## S1 Ti1 [P-6m2]
r2SCAN+rVV10 results
magnetic moment: 0.00 μB/atom

## Hf2 Nb1 Re3 [Amm2]
DFT (r2SCAN) results
magnetic moment: 0.00 μB/atom

## As2 Ge1 Sb2 Te4 [P3m1]
vdW-DF3-opt2 results
magnetic moment: 0.00 μB/atom

## Ce4 Co6 Ge6 Mg1 [Im-3m]
DFT (r2SCAN) results
remark: the magnetic order is undecided
magnetic moment: 0.12 μB/atom

## CaAgI3 [P-3m1]
r2SCAN+rVV10 results
magnetic moment: 0.00 μB/atom

## In1 Sc2 [P63/mmc]
DFT (r2SCAN) results
magnetic moment: 0.31 μB/atom

## Al1 Gd1 Pt2 [Pnma]
DFT (r2SCAN) results
remark: the magnetic order is undecided
magnetic moment: 0.00 μB/atom

## N2 Ra1 Si1 [Cmce]
DFT (r2SCAN) results
magnetic moment: 0.00 μB/atom

## Ga2 N3 Ti4 [R-3m]
DFT (r2SCAN) results
magnetic moment: 0.00 μB/atom

## orthorhombic SrHfO3 [Pnma]
DFT (r2SCAN) results
magnetic moment: 0.00 μB/atom

## Al1 P1 [Pbca]
DFT (r2SCAN) results
magnetic moment: 0.00 μB/atom

## KMoF4 [Immm]
DFT (r2SCAN) results
magnetic moment: 0.00 μB/atom

## La5Mn4Si4H6 [I4/mmm]
DFT (r2SCAN) results
magnetic moment: 0.00 μB/atom

## Bi1 F6 Rb1 [R-3]
PBE0 results
magnetic moment: 0.00 μB/atom

## F6 K1 Ru1 [R-3m]
DFT (PBEsol) results
magnetic moment: 0.38 μB/atom

## Ca2PtAuAs2 [P-6m2]
r2SCAN+rVV10 results
magnetic moment: 0.00 μB/atom

## ordered Ba0.5Ca0.5LuF5 [I4/mmm]
DFT (r2SCAN) results
magnetic moment: 0.00 μB/atom

## Au2 Br8 Sn1 [C2/m]
rev-vdW-DF2 results
magnetic moment: 0.00 μB/atom

## Li5S3 [I4/mmm]
DFT (r2SCAN) results
magnetic moment: 0.00 μB/atom

## RuTcCl6 [P-31m]
r2SCAN+rVV10 results
magnetic moment: 0.38 μB/atom

## Be2 Ni1 Pd1 [Fm-3m]
DFT (r2SCAN) results
magnetic moment: 0.00 μB/atom

## MnCrSBr2 [Cm]
r2SCAN+rVV10 results
magnetic moment: 0.00 μB/atom

## Be1 Nb1 Si1 [P63/mmc]
DFT (r2SCAN) results
magnetic moment: 0.00 μB/atom

## Be1 N2 Zr1 [P21/c]
DFT (PBE) results
magnetic moment: 0.00 μB/atom

## As3 Ca1 Co3 Cu2 [Cmcm]
r2SCAN+rVV10 results
magnetic moment: 0.00 μB/atom

## Li2IBr [Pna21]
r2SCAN+rVV10 results
magnetic moment: 0.00 μB/atom

## Li6 O6 Os1 [R-3]
DFT (r2SCAN) results
magnetic moment: 0.00 μB/atom

## Cl1 I1 Nb1 S2 [P-1]
r2SCAN+rVV10 results
magnetic moment: 0.00 μB/atom

## B2 Hf1 O6 Sr1 [R-3]
DFT (r2SCAN) results
magnetic moment: 0.00 μB/atom

## Ge1 N2 Zn1 [I-42d]
hybrid DFT (HSE06) results
magnetic moment: 0.00 μB/atom

## Cs3SF [Pnma]
DFT (PBE) results
magnetic moment: 0.00 μB/atom

## K2 Mg2 O6 Te1 [C2/m]
DFT (r2SCAN) results
magnetic moment: 0.00 μB/atom